Calculated properties

With PBEsol with spin–orbit coupling, we obtain for Mo2Nb3Ta2 (space group R-3m, rhombohedral) a resistivity at 300 K (a) of 15 μΩ cm and a resistivity at 300 K (c) of 17 μΩ cm.
With r2SCAN+U, we obtain for Mo7La7O30 (space group R-3, rhombohedral) (at a temperature of 300 K) a lattice thermal conductivity (a) of 2.0 W/(m K), a lattice thermal conductivity (b) of 2.0 W/(m K) and a lattice thermal conductivity (c) of 2.3 W/(m K).
Calculations on M-YTaO4 (space group C2/c) (+1% uniaxial strain along [100]) with HSE06+BSE yield a binding energy of the lowest direct exciton of 0.858 eV, an energy of the lowest bright exciton of 5.459 eV and a refractive index at 589 nm with excitons of 2.156.
Calculations on AuRb2H3 (space group C2/c, monoclinic) with DFT (r2SCAN) yield an elastic constant (C46) of -1.1 GPa.
Calculations on W4Ru (space group I4/mmm) with DFT (PBEsol) yield a bulk modulus of 316 GPa.
With r2SCAN+rVV10, we obtain for NbCu2KSe4 (space group Ama2, orthorhombic) a mean Bader basin volume (K) of 23.2 Å³, a mean Bader basin volume (Cu) of 14.5 Å³, a mean Bader basin volume (Nb) of 14.8 Å³ and a mean Bader basin volume (Se) of 33.7 Å³.
With DFT (r2SCAN), we obtain for TaHf2C3 (space group Pnma, orthorhombic) a density of 13.29 g/cm³, an energy above competing phases of 9 meV/atom, a cohesive energy of 8.24 eV/atom and a states at Fermi level of 0.22 per eV per atom.
Calculations on an Al_Sn center in Sn2Cd2SbP3 (space group C2, monoclinic) (in the growth limit that most favours this defect) with r2SCAN+rVV10 with HSE06 band edges yield a formation energy with Fermi level at valence band top (charge 0) of 0.97 eV and a formation energy with Fermi level at valence band top (charge -1) of 1.00 eV.